DFT (LDA) predicts that In3Ga2P3Bi2 (R3m) has a D(E) averaged from about 0.2 eV below to about 0.2 eV above EF of 0.214 states/eV per atom. HSE06+SOC gives electrons as charge carriers in rhombohedral scandium gallium oxide (Sc3GaO6) (#148) a Seebeck coefficient at 600 K and a carrier concentration of 1e+18 cm⁻³ of -784 μV/K, a Seebeck coefficient at 600 K and a carrier concentration of 1e+19 cm⁻³ of -586 μV/K, a Seebeck coefficient at 600 K and a carrier concentration of 1e+20 cm⁻³ of -388 μV/K and a Seebeck coefficient at 600 K and a carrier concentration of 1e+21 cm⁻³ of -192 μV/K. DFT-r2SCAN predicts that AgRuCl6 (R-3) has an electron DOS mass mde of 1.8 m0, an effective density of states in the conduction band at room temperature of 6.1e+19 cm⁻³, a gap to the next-higher conduction band in the same spin channel of 0.11 eV, an effective mass (holes) of 4.7 m0, an effective hole mass for density of states calculations of 9.3 m0 and a Nv at room temperature of 7.2e+20 cm⁻³. PET-OMat-S (machine-learned potential) predicts that monoclinic Ag-Cu-Ni compound Ag4Cu3Ni2 (#12) has an atomic volume of 14 Å^3/atom. r2SCAN+rVV10 predicts that monoclinic (SCl3)(ICl4) (#14) has an E_hull of 0.0 meV/atom, an atomisation energy per atom of 1.89 eV atom⁻¹, a density of 2.74 g/cm^3 and a SOC-corrected formation energy of -0.371 eV atom⁻¹. WC gives CaSn2S4 (Ama2) (remark: doubtful: it includes the strain energy of another functional's geometry) an enthalpy of formation of -1.0 eV atom⁻¹. DFT-r2SCAN gives a neutral Ca vacancy in clinopyroxene calcium magnesium metasilicate (μ_Ca at the Ca-rich limit) a formation energy E_f of 10.9 eV. r2SCAN+rVV10 predicts that Fm-3m Rb2S(110) on I-42d CuGaS2(110) has an interfacial work of separation of 0.882 J/m^2, a closest atomic contact across the interface of 2.23 angstrom and an interface dipole (ID) of -2.77 eV. r2SCAN+D3(BJ) gives trigonal ZrSn3S7Se (#156) ([11-20]–[1-100] shear strain: +1.12%) (remark: without LO-TO splitting) a highest Γ-point phonon frequency of 357 1/cm. DFT-r2SCAN predicts that orthorhombic V-Zn compound V3Zn (#65) has a maximum spin moment within an atomic sphere of 0.56 μB. rev-vdW-DF2 gives triclinic Al4Te4BrClI2 (#1) an enthalpy of formation of -0.8 eV atom⁻¹. DFT-PBEsol predicts that tetragonal Ba-Pd-In-Sn compound BaPdInSn2 (#107) (remark: without LO-TO splitting) has a highest Γ-point phonon frequency of 179 1/cm. vdW-DF3-opt2 predicts that rhombohedral Mg2Hg2Se3Te (#160) (under biaxial strain of +2% in the (11-20) plane) has a lowest Γ-point phonon frequency excluding acoustic modes (imaginary reported as negative) of 17.86 1/cm. r2SCAN+rVV10 predicts that a (21-30) slab of 2H-silicon carbide (#186) has a surface energy σ of 3.1 J/m^2. As measured, SiC (phase not stated) has a mean surface energy of 2.8 J/m² (ceramic). DFT-r2SCAN predicts that zinc-blende GaP (F-43m) has a density of 4.12 g/cm^3, a decomposition energy (negative if stable) of -455 meV/atom and an atomisation energy per atom of 3.64 eV atom⁻¹. Measurements on it find a density of 4.1297 g/cm³ (single crystal, 300 K) and a cohesive energy of 3.56 eV per atom. DFT-r2SCAN predicts that orthorhombic Sc-Zr-Rh compound ScZrRh (#63) has a CIELAB lightness L* of 79, a CIELAB a* of 1, a color parameter b* of 7 and a chroma in the CIE L*a*b* colour space of 8. r2SCAN+rVV10 gives orthorhombic strontium indium gallium telluride (Sr2InGaTe5) (#36) an energy separation between the two highest valence bands of 0.00 eV. DFT-r2SCAN predicts that monoclinic Na3LiZnRuO6 (#5) has an E_hull of 21 meV/atom, an atomisation energy per atom of 4.04 eV atom⁻¹ and a density of 4.46 g/cm^3. r2SCAN+SOC predicts that electrons as charge carriers in monoclinic gallium aluminum telluride (GaAl2Te3) (#12) has a largest ratio of power factor to scattering time at room temperature of 18 ×10¹⁰ W/(m K² s), a largest ratio of power factor to scattering time at 600 K of 47 ×10¹⁰ W/(m K² s) and a largest ratio of power factor to scattering time at 900 K of 71 ×10¹⁰ W/(m K² s). SOGGA gives orthorhombic strontium manganese nickel germanide (SrMnNiGe2) (#22) (I-4m2-ordered) a D(E) averaged from about 0.4 eV below to about 0.4 eV above EF of 0.624 states/eV per atom, a DOS spin polarization near EF of 11.78 % and a largest local spin magnetic moment μ_spin of 3.078 μB. DFT-HSE06 predicts that rhombohedral Pm2GeCl2 (#166) (remark: 4f levels left out) has a calculated E_gap of 0.4 eV. DFT-r2SCAN gives monoclinic sodium yttrium rhodium oxide (Na3Y2RhO6) (#12) an electron DOS mass mde of 4.2 m0, an effective density of states in the conduction band at room temperature of 2.1e+20 cm⁻³, an energy separation to the next conduction band of 0.06 eV, an effective mass (holes) of 6.7 m0, an effective hole mass for density of states calculations of 15 m0 and a Nv at room temperature of 1.4e+21 cm⁻³. r2SCAN+rVV10 with HSE06 band edges predicts that a F-for-S substitution in orthorhombic K2AgSbS4 (#34) (Wyckoff position 4c at (0.04, 0.8, 0.32)) has a trap level Et − Ev (+/−) of 0.76 eV and a trap depth Ec − Et (+/−) of 1.45 eV. r2SCAN+rVV10 gives orthorhombic CsHBrCl (#46) a square root of the per-axis mean-square displacement (MSD) of Cs at 0 K of 0.055 angstrom, a square root of the per-axis mean-square displacement (MSD) of H at 0 K of 0.154 angstrom, a square root of the per-axis mean-square displacement (MSD) of Br at 0 K of 0.063 angstrom and a square root of the per-axis mean-square displacement (MSD) of Cl at 0 K of 0.077 angstrom.